Calculated properties

| Formula | Symmetry | Theory | Result |
|---|---|---|---|
| Nb-Cu-Ga compound Nb4CuGa | I422, #97 | HISS | calculated band gap Eg 0.0 eV |
| Sc-Pd-Zn compound ScPd15Zn4 | P4/mmm, #123 | r2SCAN | Pd–Zn nearest-neighbor distance 2.72 Å; minimum Pd–Pd interatomic distance 2.73 Å; Sc–Pd nearest-neighbor distance 2.76 Å |